Computed values

formula  space group  theory  remark  result
TlBa2Br3F2  I4/mmm, #139  r²SCAN+rVV10  -  cell volume 465.3 Å³; number of atoms in the cell 16; volume per atom 29.08 Å³
BaAu2Ga  R-3m, #166  AM05  -  unit cell volume (hexagonal axes) 304.3 Å³; number of atoms in the cell 12
CaIrSn  P4/nmm, #129  MACE-MPA-0 (machine-learned potential)  -  volume of the conventional unit cell 141.9 Å³; number of atoms in the cell 6
InGaAlBAsN3  P1  GGA-PBEsol  -  cell volume V (8 atoms) 100.5 Å³
V2SiO6  Cm, #8  r²SCAN+U  -  unit cell volume (Z = 2) 192.8 Å³
rhombohedral chromium tribromide  -  RPBE  it relaxed far from the starting structure  unit-cell volume (hexagonal axes, 24 atoms) 874.3 Å³
YRh6As4  P-6m2, #187  r²SCAN  -  cell volume V (11 atoms) 170.9 Å³
Ba3MgU2O9  P-3m1, #164  r²SCAN+U  -  unit-cell volume (15 atoms) 235.1 Å³